ReKF₆ (Fm3̄m) | DFT-r2SCAN | cell volume (32 atoms) 737.7 Å³
PdNiCo₂ (P2₁/m) | DFT-PBEsol | cell volume (Z = 2) 92.85 Å³
EuGaSn (P63/mmc) | DFT-r2SCAN | cell volume 321.1 Å³ | number of atoms in the cell 12
YMg₆Sr (P4/mmm) | SCAN+rVV10 | cell volume (Z = 1) 217.8 Å³ | volume per atom 27.22 Å³
Cs2YF5 (P4/mmm) | DFT-r2SCAN | cell volume (Z = 1) 202.0 Å³
Zn₂Au₈ScHf (P1̄) | DFT-HSE06 | cell volume 210.6 Å³ | number of atoms in the cell 12
In₅Th₃ (Cmcm) | DFT-r2SCAN | cell volume 888.8 Å³ | number of atoms in the cell 32
PbTlO₂Cl (P2₁/m) | DFT-HSE06 | cell volume 239.1 Å³ | number of atoms in the cell 10